Simulation summary

La₂Ir intermetallic (space group P3̄m1); vdW-DF; conventional cell volume (Z = 1): 105.6 Å³; volume per atom: 35.19 Å³
Sr₂AlNbO₆ (strontium aluminum niobium oxide) (space group P4/mmm); PBEsol; cell volume V: 119.4 Å³; number of atoms in the cell: 10
rutile HfO2 (space group P42/mnm); PBEsol; unit-cell volume (Z = 2): 74.02 Å³
CaAgVO₄ (calcium silver vanadium oxide) (space group Imma); r²SCAN+U; cell volume: 373.0 Å³; number of formula units Z: 4